{"compound": "triclinic KAlSeS", "space_group": "P-1", "system": "P-1 site ordering, fraction of unlike pairs = 71%", "method": "DFT-r2SCAN", "calculated band gap E_g [eV]": 3.72}
{"compound": "rhombohedral YCr6S8", "space_group": "R-3", "method": "DFT-HSE06", "calculated band gap E_g [eV]": 0.19}
{"compound": "hexagonal Sc3CoAl3Ga2", "space_group": "P-62m", "method": "DFT-PBEsol", "calculated band gap E_g [eV]": 0.00}
{"compound": "tetragonal Rb2CaFeF6", "space_group": "I4/mmm", "method": "DFT-HSE06", "calculated band gap E_g [eV]": 3.95}
{"compound": "orthorhombic Mg4Al", "space_group": "Immm", "method": "DFT-r2SCAN", "calculated band gap E_g [eV]": 0.00}
{"compound": "monoclinic In3Ga4AlAs8", "space_group": "Pm", "system": "(010) biaxial strain, ε = -1%", "method": "GW (G₀W₀@r²SCAN)", "calculated band gap E_g [eV]": 0.86}
{"compound": "trigonal Nb2SSeTe2", "space_group": "P3m1", "method": "HISS+SOC", "calculated band gap E_g [eV]": 0.00}
{"compound": "orthorhombic PoSe2", "space_group": "Pbca", "method": "HSE06+D3", "calculated band gap E_g [eV]": 1.30}
{"compound": "patronite VS4", "space_group": "C2/c", "method": "DFT-HSE06", "calculated band gap E_g [eV]": 2.47, "measured": "band gap 1.0 eV (approximate)"}
{"compound": "trigonal SrV2PdS8", "space_group": "P-3", "method": "DFT-HSE06", "calculated band gap E_g [eV]": 1.18}
{"compound": "hexagonal PrP3O9·3H2O", "space_group": "P-6", "method": "DFT-HSE06", "remark": "4f levels left out", "calculated band gap E_g [eV]": 7.36}
{"compound": "BaScSe2F", "space_group": "P4/mmm", "system": "on the lattice of BaScS2F", "method": "DFT (LDA)", "calculated band gap E_g [eV]": 0.56}